rhombohedral Sb2Te3; r2SCAN+D4; unit cell volume (hexagonal axes, 15 atoms): 496.6 Å³; volume per atom: 33.11 Å³
Sr2LaNbO6 [P4/mmm]; DFT-PBE; unit cell volume: 164.3 Å³; number of atoms in the cell: 10
Pb3ZrSn2O9 [P-3m1]; SevenNet-0 (machine-learned potential); unit cell volume: 215.2 Å³; number of formula units Z: 1; volume per atom: 14.35 Å³
Zr5Ir3Au7 [Cm]; DFT-r2SCAN; unit cell volume: 545.7 Å³; number of atoms in the cell: 30
ZrTiO3 [C2]; r2SCAN+U; unit cell volume: 242.6 Å³; number of formula units Z: 4
BaGa3Al [I4mm]; DFT-r2SCAN; unit cell volume (10 atoms): 226.7 Å³
Mn4Co8Sb3As [Pm-3m]; DFT-r2SCAN; unit cell volume: 207.0 Å³; number of formula units Z: 1; volume per atom: 12.94 Å³
BaMg2Au [Cmcm]; vdW-DF-C09; unit cell volume: 430.7 Å³; number of formula units Z: 4
Nb2TaMo [Fm-3m]; rSCAN; unit cell volume (16 atoms): 275.8 Å³
BiS2 [Cmc21]; r2SCAN+rVV10; unit cell volume: 584.9 Å³; number of formula units Z: 8
WO2Cl2 [Cmcm]; rVV10; unit cell volume (20 atoms): 417.7 Å³
HfZrTiN2 [Cm]; DFT-r2SCAN; unit cell volume: 264.7 Å³; number of atoms in the cell: 20; volume per atom: 13.24 Å³
SeO2 [Pmc21]; CHGNet 0.3.0+D3(BJ) (machine-learned potential) (remark: doubtful: it relaxed to a cell whose proportions differ from the given one's by over 8%); unit cell volume: 162.6 Å³; number of formula units Z: 4
AgCuHgGeS4 [I-4]; DFT-PBEsol; unit cell volume: 333.9 Å³; number of formula units Z: 2
purple plague (AuAl2); DFT-PBEsol; unit cell volume (12 atoms): 215.9 Å³
MgPbSeS [P1]; DFT (LDA); unit cell volume (Z = 2): 191.3 Å³
SmCo3Ga2 [P6/mmm]; DFT-PBE; unit cell volume: 272.9 Å³; number of atoms in the cell: 18
Mo3Ag [P2/m]; DFT-r2SCAN; unit cell volume: 63.97 Å³; number of atoms in the cell: 4
Cu2TeBr6 [R-3]; rVV10; unit cell volume (hexagonal axes, Z = 3): 770.9 Å³; volume per atom: 28.55 Å³
matlockite-type BaFCl [P4/nmm]; DFT (LDA); unit cell volume: 130.4 Å³; number of formula units Z: 2; volume per atom: 21.74 Å³
HfW2Te4S2 [Pm]; DFT-r2SCAN; unit cell volume (Z = 2): 477.0 Å³
Ca5CAs2 [P21/c]; r2SCAN+rVV10; unit cell volume: 1211 Å³; number of atoms in the cell: 48; volume per atom: 25.23 Å³
Co4Ru3Ni [P-4m2]; SevenNet-l3i5 (machine-learned potential); unit cell volume (Z = 1): 94.89 Å³
Ba4Mg3In [P4/mmm]; DFT-r2SCAN; unit cell volume: 328.2 Å³; number of formula units Z: 1